Calculated properties

1. TcNb2 (I4/mmm): r²SCAN volume of the conventional unit cell 100.2 Å³, number of atoms in the cell 6
2. PbGaFe (F-43m): PET-OMat-S (machine-learned potential) (remark: not the ground state) volume of the conventional unit cell (12 atoms) 248.1 Å³
3. silicon ditelluride (SiTe2) (Pa-3): HSE06 volume of the conventional unit cell (Z = 4) 303.9 Å³
4. CuZrTaS5 (Cmc21): r²SCAN volume of the conventional unit cell (32 atoms) 720.3 Å³
5. Pd2S (I-42d): r2SCAN+rVV10 volume of the conventional unit cell 393.4 Å³, number of atoms in the cell 24
6. LiYF4 (P4/nbm): r2SCAN0 volume of the conventional unit cell 138.6 Å³, number of atoms in the cell 12
7. RbH2I (Pmmn): SCAN+rVV10 (remark: doubtful: it relaxed to a cell whose proportions differ from the given one's by over 8%) volume of the conventional unit cell 215.0 Å³, number of atoms in the cell 8
8. Sn5S2Se8 (C2/m): rev-vdW-DF2 volume of the conventional unit cell 770.7 Å³, number of atoms in the cell 30
9. YSc2N3 (P-3m1): revPBE volume of the conventional unit cell 76.71 Å³, number of formula units Z 1
10. silver orthovanadate (Ag3VO4) (Pmn21): r²SCAN volume of the conventional unit cell 239.8 Å³, number of atoms in the cell 16
11. RuLiCs2O4 (Cmc21): r²SCAN volume of the conventional unit cell 620.2 Å³, number of atoms in the cell 32
12. HfSc2Sr3O9 (P-3m1): r²SCAN volume of the conventional unit cell (Z = 1) 208.8 Å³
13. Pd15VB8 (Cm): LDA volume of the conventional unit cell (48 atoms) 579.4 Å³
14. CuAlW5Ti (Pmm2): SevenNet-0 (machine-learned potential) volume of the conventional unit cell 121.7 Å³, number of formula units Z 1
15. Ba2ZrTiTe6 (P-3m1): PBEsol volume of the conventional unit cell (10 atoms) 315.7 Å³, volume per atom 31.57 Å³
16. Mg6Si4C4O7 (P-3m1): r²SCAN volume of the conventional unit cell (Z = 1) 203.7 Å³